First-principles data

melilite-type K2CoV2O7; r²SCAN+U; mean free path at which the normalized cumulative κ_ph reaches 0.5 at 300 K in r²SCAN+U BTE calculations: 10.1 nm; r2SCAN+U BTE 4ph share of heat-carrying phonon scattering at T = 300 K: 26.5 %
orthorhombic BiMnInO5 (Pbam, orthorhombic); r²SCAN+U; mean free path at which the normalized cumulative κ_ph reaches 0.5 at 300 K in r²SCAN+U BTE calculations: 47.0 nm; r2SCAN+U BTE 4ph share of heat-carrying phonon scattering at T = 300 K: 7.9 %
güggenite (Cu2MgO3); r²SCAN+U; mean free path at which the normalized cumulative κ_ph reaches 0.5 at 300 K in r²SCAN+U BTE calculations: 94.2 nm; r2SCAN+U BTE 4ph share of heat-carrying phonon scattering at T = 300 K: 7.0 %